Computed values

r2SCAN+rVV10 gives Cs3GaBi2 (Ibam) an avg. Bader charge (Cs) of 0.66 e, an avg. Bader charge (Ga) of 0.16 e and an avg. Bader charge (Bi) of -1.08 e.

r2SCAN+DMFT at 600 K with a fixed double counting predicts that Nd2Fe15Al2 (R-3m) (remark: 4f levels left out; 4f moments left out) has a share of the density of states projected onto magnetic ions at the poorer gap edge in dynamical mean-field theory (0 if there is no gap or a wide band sets it) of 0.00 % and a site-averaged persistent magnetic moment μ_Fe in DMFT of 1.35 μB.